First-principles data

1. ZnMn₂F₆ in P4₂/mnm, T = 300 K: r²SCAN+U lattice thermal conductivity 5.9 W/(m K), isotopically pure lattice thermal conductivity 5.9 W/(m K), lattice thermal conductivity in 100 nm grains 4.8 W/(m K), lattice thermal diffusivity 2.0 mm²/s, isochoric heat capacity 2.88 MJ/(m³ K), heat capacity weighted anharmonic linewidth percent of frequency 3.5
2. La₂YFeBi in P4/mmm: r²SCAN+rVV10 electrons per atom (filled shells, La 5d) 2.5, band centre from the Fermi level (filled shells, La 5d) -2.02 eV, electrons per atom (filled shells, La 4f) 0.3, band centre from the Fermi level (filled shells, La 4f) -1.25 eV, electrons per atom (filled shells, Y 4d) 1.8, band centre from the Fermi level (filled shells, Y 4d) -1.96 eV